Calculated properties

At the r2SCAN level, CsKNpO4 [I4mm, tetragonal] shows a mean atomic volume of 19.5 Å³/atom.
At the r2SCAN level, Y2ZrPd9 [P4/mmm, tetragonal] shows a calculated Eg of 0.00 eV.
According to PBEsol, CsAgMgTe2 [I-4m2, tetragonal] ([100] axis strained uniaxially by +3%) has a lowest zone-center optical phonon frequency (negative if imaginary) of 42.02 cm⁻¹, a direction-averaged optical dielectric constant of 6.319 and a directionally averaged long-wavelength refractive index of 2.514.
According to r2SCAN, Ni2SiO4 [Pnma, orthorhombic] has a K0 of 165 GPa. In the lab, it shows a bulk modulus of 165.3 GPa (olivine, single crystal, 298 K, adiabatic, Hill average of single-crystal constants, Brillouin scattering).
According to r2SCAN + spin-orbit coupling, electrons in GeSe2 [Fdd2, orthorhombic] has a Seebeck coefficient (1e+18 cm⁻³ doping, 900 K) of -687 μV K⁻¹, a Seebeck coefficient (1e+19 cm⁻³ doping, 900 K) of -489 μV K⁻¹, a Seebeck coefficient (1e+20 cm⁻³ doping, 900 K) of -290 μV K⁻¹ and a Seebeck coefficient (1e+21 cm⁻³ doping, 900 K) of -102 μV K⁻¹.
According to r2SCAN + spin-orbit coupling, AuF [P21/m, monoclinic] (remark: The undoped crystal's own electrons and holes change the coefficient by 10 μV/K or more up to 10²⁰ per cm³ at 300 K, up to 10²⁰ at 600 K and up to 10²⁰ at 900 K, and the second set's often at heavier doping and lower temperature too. Those values hang on the overlap, and on giving electrons and holes the same relaxation time. r2SCAN can close a real gap. HSE06 gives these bands a gap of 0.23 eV) has a 300 K intrinsic carrier concentration of 8.4e+19 cm^-3, a 600 K intrinsic carrier concentration of 1.4e+20 cm^-3 and a 900 K intrinsic carrier concentration of 2.3e+20 cm^-3.
According to r2SCAN, Ta4WIr5 [P4/mmm, tetragonal] has a tantalum 5d density of states at the Fermi energy per eV per tantalum atom of 0.85, a tungsten 5d density of states at the Fermi energy per eV per tungsten atom of 0.71 and an iridium 5d density of states at the Fermi energy per eV per iridium atom of 0.36.
At the r2SCAN level, Sc5CoBi2 [Pbam, orthorhombic] shows an electric field gradient Vzz at Co of 9.16 ×10²¹ V/m², an EFG asymmetry parameter η at the Co site of 0.65, an absolute value of the nuclear quadrupole coupling constant of cobalt of 93.0 MHz, a highest nuclear quadrupole resonance frequency of cobalt of 19.1 MHz, an electric field gradient Vzz at Bi of 11.0 ×10²¹ V/m² and an EFG asymmetry parameter η at the Bi site of 0.46.
At the r2SCAN level, LaLuAsBi [R3m, rhombohedral] (biaxial ε∥ = -1.5%, (0001) plane) shows a lattice constant a of 4.293 Å, a cell parameter along the c axis of 21.83 Å, a D_calc of 8.548 g/cm^3, a nearest-neighbor distance averaged over all atoms of 2.993 Å, a shortest bond length from Bi to its first coordination sphere of 3.081 Å and a maximum distance from Bi to its first-shell neighbors of 3.259 Å.
According to r2SCAN, Li8OBr3Cl3 [R-3m, rhombohedral] has an electric field gradient Vzz at O of -0.40 ×10²¹ V/m², an EFG asymmetry parameter η at the O site of 0.00, an absolute value of the nuclear quadrupole coupling constant of oxygen of 0.245 MHz, a highest nuclear quadrupole resonance frequency of oxygen of 0.074 MHz, an electric field gradient Vzz at Br of 8.00 ×10²¹ V/m² and an EFG asymmetry parameter η at the Br site of 0.06.
According to r2SCAN with HSE06 band edges, OsB2 on 4H-SiC(0001) (remark: this method failed its lab check) has a Schottky barrier to the conduction band of 1.89 eV and a Schottky barrier to the valence band of 1.25 eV.
According to r2SCAN with HSE06 band edges, V_Sr in CaFe2O4-type SrSc2O4 has a ZPL energy for electron capture by the -1 charge state of 4.10 eV, a relaxation energy E_rel (electron capture, initial charge -1) of 1.14 eV, a ⟨ħω⟩ (e⁻ capture, initial q = -1) of 58 meV, a lower-bound Huang-Rhys factor for capture of an electron by the defect with charge -1 of 19.7, a classical electron capture barrier ΔEb (initial charge -1) of 1.94 eV and a PL band maximum ħω_max for radiative capture of a CBM electron in charge state -1 of 2.97 eV.